Formula, Space group, Theory, Remark, Result
LaAl₂Ge₂, No. 164, PBE, -, volume of the conventional unit cell 115.3 Å³; number of atoms in the cell 5; volume per atom 23.06 Å³
Mo₂SiGe, No. 4, PET-OMat-S (machine-learned potential), -, volume of the conventional unit cell 120.3 Å³; number of formula units Z 2
Pd₃PtCu, No. 11, r2SCAN, -, volume of the conventional unit cell (10 atoms) 144.6 Å³
rock-salt YS, Fm-3m, AM05, -, volume of the conventional unit cell 163.2 Å³; number of atoms in the cell 8
HfN, No. 194, SCAN, -, volume of the conventional unit cell 45.45 Å³; number of formula units Z 2
InGaB₂As₃Sb, No. 8, HSE06, -, volume of the conventional unit cell 322.3 Å³; number of atoms in the cell 16; volume per atom 20.14 Å³
Ga2In2P3As, Cmm2, PET-OMat-S+D3(BJ) (machine-learned potential), -, volume of the conventional unit cell 375.3 Å³; number of atoms in the cell 16
La₃Th₂Te₄I₂, No. 166, vdW-DF3-opt2, -, "volume of the conventional unit cell (hexagonal axes, 33 atoms) 1136 Å³"
YIr, No. 194, PBEsol, -, volume of the conventional unit cell (4 atoms) 89.12 Å³
TlGeF3, P1, r2SCAN+rVV10, -, volume of the conventional unit cell 96.40 Å³; number of formula units Z 1; volume per atom 19.28 Å³
SrCaSi₂P₄, No. 82, HSEsol, -, volume of the conventional unit cell (16 atoms) 347.2 Å³; volume per atom 21.70 Å³
AuAsO₄, No. 15, PBEsol, doubtful: it relaxed to a cell whose proportions differ from the given one's by over 8%, volume of the conventional unit cell 377.8 Å³; number of atoms in the cell 24; volume per atom 15.74 Å³